Simulation summary

| Compound | Space group | System | Method | Remark | Result | experimental value |
|---|---|---|---|---|---|---|
| monoclinic yttrium bismuth sulfide (YBi4S7) | Cm, No. 8 | - | r²SCAN+rVV10 | - | D(EF) 0.23 per eV per atom | - |
| monoclinic WOF3 | C2/m, No. 12 | - | HSE06 hybrid DFT | - | highest W on-site moment magnitude within atom-centered spheres 0.37 Bohr magnetons; highest O on-site moment magnitude within atom-centered spheres 0.16 Bohr magnetons | - |
| Au2Cu2SnSb | I4mm | -2% biaxial strain in the (001) plane | r2SCAN meta-GGA | - | V/N 18.2 Å³ per atom | - |
| tetragonal gallium aluminum phosphide (GaAlP2) | I-42d, No. 122 | Pm replacing Ga (Pm_Ga), in the growth environment that most promotes this defect | r²SCAN with HSE06 band edges | - | defect formation enthalpy with the Fermi energy at midgap 2.45 eV | - |
| orthorhombic Sr2PO3N | Pnma, No. 62 | native O interstitial (O_i) | r²SCAN with HSE06 band edges | - | N_unpaired (q = +1) 1; N_unpaired (q = 0) 0.00; N_unpaired (q = -2) 0.00 | - |
| tetragonal Sc-Mg-Hf compound Sc6MgHf | P4/mmm, No. 123 | - | r2SCAN meta-GGA | - | PDOS(EF) of scandium 3d orbitals per eV per atom of Sc 0.97; PDOS(EF) of hafnium 5d orbitals per eV per atom of Hf 0.93 | - |
| hexagonal La2Ni2AsP | P-6m2, No. 187 | - | HISS | - | V/N 19.6 Å³ per atom | - |
| P21/c SrBiO3(010)/F-43m boron arsenide (110) junction | - | - | r²SCAN+rVV10 | - | ideal work of separation (W_sep) 2.21 J m⁻²; shortest nearest-neighbour distance across the interface 1.33 Å; interfacial dipole -0.568 eV | - |
| Y2Au3AgGa4 | P-4m2 | neutral Au-on-Y antisite, 30-atom cell | r2SCAN meta-GGA | - | mean outward relaxation of the nearest neighbours around the defect 0.017 Å; maximum host-atom displacement Δr_max 0.187 Å | - |
| hexagonal Mg-Cu-Ga compound Mg6CuGa2 | P-62m, No. 189 | - | PET-OMat-S (machine-learned potential) | - | E_form -0.13 eV/atom | - |
| triclinic cerium ultraphosphate (CeP5O14) | P1, No. 1 | - | r²SCAN+U | - | average atomic basin volume of cerium from Bader analysis 17.5 Å3; average atomic basin volume of phosphorus from Bader analysis 2.9 Å3; average atomic basin volume of oxygen from Bader analysis 16.8 Å3 | - |
| NiAg6 | R-3m | - | EAM (force field) | - | wavenumber of the lowest-lying optical phonon at the Brillouin zone centre (negative if imaginary) 60.89 cm^-1 | - |
| phosphosiderite (FePO4·2H2O) | - | - | r²SCAN+U and HSE06 | - | ε∞ 2.89; ionic part of the relative permittivity 4.55; refractive index 1.70; birefringence 0.045; R (below Eg) 0.067; electronic polarizability volume 10.5 Å³ per formula unit | refractive index = 1.72 (phosphosiderite, at 589 nm, mean index), size of the birefringence = 0.046 (phosphosiderite, at 589 nm) |
| tetragonal cesium rubidium lead bromide (CsRbPb2Br6) | P4/mmm, No. 123 | - | DD-RSH-CAM | doubtful: the k-points may have missed a band edge, or a crossing of bands | calculated bandgap 2.95 eV | - |
| orthorhombic Ca-Mg-Al compound Ca2MgAl2 | Immm, No. 71 | - | r2SCAN meta-GGA | - | width of the hyperbolic frequency range 0.00 eV; average imaginary part of the interband relative permittivity (800–2500 nm) 31 | - |
| tetragonal Y-Sc-Au compound Y2ScAu3 | P4/mmm, No. 123 | - | r2SCAN meta-GGA | - | bare intraband plasma frequency ħω_p 5.18 eV; smallest principal value of unscreened ħω_p 4.47 eV; lowest-energy plasmon 12.17 eV; quasi-static Q_LSPR (−ε1/ε2) at 633 nm 0.57; solar absorptance at zero transmittance 39 %; fraction of daylight transmitted by a 10-nm-thick film 55 % | - |
| Sr3Bi2Te2S4 | R-3m | at 300 K | r²SCAN+rVV10 | - | third- to second-order force ratio F3/F2 in percent at classical thermal displacements 20; percentage of the inverse lifetime of heat-carrying phonons due to four-phonon collisions 10; 100 × κC/(κP + κC) 7 | - |
| tetragonal barium platinum copper antimonide (BaPtCuSb2) | P4/nmm, No. 129 | - | r2SCAN meta-GGA | - | real permittivity ε′ at 633 nm 1.9; ε2 at 633 nm 8.3 | - |
| ScCu6Ga4 | P-6m2 | - | r2SCAN meta-GGA | - | ρλ along the worst axis 14.4 ×10⁻¹⁶ Ω m² | - |
| rhombohedral potassium hexafluoroarsenate(V) (KAsF6) | R-3, No. 148 | -3% [0001] uniaxial strain | DD-PBE0 | - | calculated bandgap 12.39 eV | - |
| tetragonal iron germanide (Fe8Ge) | I4/mmm, No. 139 | - | r2SCAN meta-GGA | - | magnetization 2.28 T; degree of spin polarisation at the Fermi energy -51 % | - |
| tetragonal copper gallium aluminum telluride (Cu2GaAlTe4) | I-4, No. 82 | - | r²SCAN+rVV10 | - | modulus of the aluminum nuclear quadrupole coupling e²Qq/h 0.067 MHz; highest Al NQR frequency 0.020 MHz; electric field gradient (EFG) Vzz at tellurium nuclei -22.8 ×10²¹ V/m²; Te quadrupolar asymmetry parameter ηQ 0.92 | - |
| orthorhombic silver metagermanate (Ag2GeO3) | P212121, No. 19 | C replacing O (C_O), 4a site (0.19, 0.64, 0.71), in equilibrium with the host's decomposition products | r²SCAN with HSE06 band edges | - | formation energy at the VBM for charge state +2 7.70 eV; formation energy at the VBM for charge state +1 8.12 eV; formation energy at the VBM for charge state 0 8.82 eV; formation energy at the VBM for charge state -1 10.22 eV; formation energy at the VBM for charge state -2 12.19 eV | - |
| triclinic TlAuH2Cl8 | P-1, No. 2 | - | r²SCAN+rVV10 | - | valence-band separation Ev1 − Ev2 0.17 eV | - |